First-principles data

Q: What does r²SCAN+rVV10 give for B1 Ba1 Ir1 [P4/nmm]?
A: The incompressibility is 52 GPa.

Q: What does DD-RSH-CAM give for a vacant oxygen site in Ba1 La2 O7 Sc2 [P42/mnm] (site 8j at 0.3 0.3 0.29) (remark: further charges may be stable)?
A: The double donor level (2+/+) above E_v is 3.83 eV, the double donor level (2+/+) below E_c is 2.73 eV, the donor level (+/0) above E_v is 4.80 eV and the donor level (+/0) below E_c is 1.75 eV.

Task: estimate the LDA result for Mo3 S2 Te6 Ti1 [P3m1] (remark: doubtful: it includes the strain energy of another functional's geometry).
Answer: formation energy from the elements -0.50 eV per atom

Task: estimate the r²SCAN+U result for Cu1 Mg14 Ni1 O16 [P4/mmm].
Answer: convex hull distance ΔE_hull 17 meV/atom and density ρ 4.01 g/cm3